Computed values

| formula | symmetry | case | theory | remark | result |
|---|---|---|---|---|---|
| SrLaPd2As2 | C2/m, no. 12 | - | r²SCAN | - | volume per atom 23 Å³/atom |
| anosovite-type Ta3N5 | - | Cl_N, 8f site at (0, 0.05, 0.12) | DD-RSH-CAM | further charges may be stable | charge-state transition level (+2/+1) referenced to the VBM 2.34 eV; charge-state transition level (+2/+1) under the CBM 0.01 eV; charge-state transition level (+1/0) referenced to the VBM 2.35 eV; charge-state transition level (+1/0) under the CBM 0.00 eV |
| Fe3Co3Ni | I4mm, no. 107 | - | PBEsol | - | formation energy 0.0 eV/atom |
| Y2CBr2 | R-3m, no. 166 | atomically thin sheet, number of layers: 2 | PET-OMAD-S+D3(BJ) (machine-learned potential) | - | cleavage energy 0.5 J/m2 |